{"formula": "ordered Ga0.25Al0.75P0.5As0.5", "sg": "R3m", "xc": "r2SCAN+SOC", "heat of formation [eV per atom]": -0.63}
{"formula": "ScRu2In", "sg": "P4/mmm", "xc": "r2SCAN", "Sc 3d partial density of states at the Fermi level per eV per Sc atom": 0.21, "Ru 4d partial density of states at the Fermi level per eV per Ru atom": 1.34, "In 5s partial density of states at the Fermi level per eV per In atom": 0.018, "In 5p partial density of states at the Fermi level per eV per In atom": 0.18}
{"formula": "defect chalcopyrite HgGa2S4", "sg": "I-4", "xc": "r2SCAN", "second-order elastic constant C16 [GPa]": 1.5}
{"formula": "BaAuZnGa2", "sg": "I-4m2", "xc": "r2SCAN+SOC", "V/N [Å³/atom]": 22.4}